Computed values

With r²SCAN, we obtain for B6 Hf3 Nb2 (Cmmm) a field gradient Vzz (Nb) of -4.95 ×10²¹ V/m², a field gradient's asymmetry (Nb) of 0.66, a quadrupole coupling size (Nb) of 38.3 MHz and a highest NQR line (Nb) of 6.15 MHz.
Calculations on K2 Si1 Te5 (I4/mcm) with r2SCAN+rVV10 yield a mean Bader charge (K) of 0.80 e, a mean Bader charge (Si) of 0.83 e and a mean Bader charge (Te) of -0.49 e.
With r²SCAN, we obtain for ordered MgZnSn0.5Si0.5O4 (C2/m) a mean electron effective mass of 0.31 m_e.
With r²SCAN, we obtain for Co1 Fe1 Si1 Ti2 (Cm) a density of 6.09 g/cm³, an energy above competing phases of 89 meV/atom and a states at Fermi level of 0.66 per eV per atom.